Simulation summary

Task: estimate the r2SCANh result for Cd3MgS4 [No. 215].
Answer: E_form -1.0 eV per atom

Q: What does r2SCAN+rVV10 give for cinnabar-type HgSe [No. 154] (absolute temperature 300 K)?
A: The frequency ω at which the normalized cumulative κL of 100 nm grains reaches 50% is 25 1/cm and the frequency ω at which the normalized cumulative κL of 100 nm grains reaches 90% is 92 1/cm.

Task: estimate the HSE12s+SOC result for Al2PtRu3Ti2 [No. 123].
Answer: density of electronic states g(E) within roughly 0.2 eV on either side of the Fermi level 0.152 states/eV per atom

Q: What does r²SCAN give for SnSiF6 [No. 15]?
A: The band gap pressure coefficient is -30.6 meV/GPa, the theoretical hydrostatic deformation potential of the gap (dE_g/dlnV) is 0.83 eV, the theoretical change in the smallest direct energy gap per unit volumetric strain is 0.83 eV and the bulk modulus B is 27.0 GPa.

Task: estimate the r²SCAN result for RuLa2Ba4SbO12 [No. 12].
Answer: magnitude of the Ru spin magnetic moment with spin-orbit coupling 1.61 μ_B

Q: What does r2SCAN+rVV10 give for a random substitutional alloy of Cd0.758Pb0.242Te [No. 8] (remark: The cell didn't keep the structure that is given, since its atoms moved up to 1.9 Å from their sites and it was strained by 10%, so its values are those of a distorted form)?
A: The average volume per atom is 35 Å³/atom.

Task: estimate the r2SCAN with HSE06 band edges result for a magnesium-on-hafnium substitution (MgHf) in monoclinic HfO2 (remark: further charges may be stable).
Answer: free-to-bound emission linewidth at 300 K (electron capture in charge state -1) 0.69 eV

Task: estimate the r²SCAN result for AuCd2BiS4 [No. 65].
Answer: average volume per atom 21 Å³/atom

Q: What does r²SCAN give for Cs2YZn3F12 [R-3m]?
A: The average Bader volume per Cs atom is 38.7 Å3, the average Bader volume per Y atom is 12.4 Å3, the average Bader volume per Zn atom is 7.8 Å3 and the average Bader volume per F atom is 15.3 Å3.

Task: estimate the r²SCAN result for RhRuMgPu [No. 216].
Answer: density of states at the Fermi energy 1.29 per eV per atom

Q: What does r²SCAN give for V2PaBiO8 [No. 119]?
A: The V–O nearest-neighbor distance is 1.71 angstrom, the Pa–O nearest-neighbor distance is 2.20 angstrom and the Bi–O nearest-neighbor distance is 2.35 angstrom.

Task: estimate the optB86b-vdW result for XeF2N2O4 [No. 2].
Answer: mass density 3.00 g/cm³ and decomposition energy (negative if stable) 88 meV atom⁻¹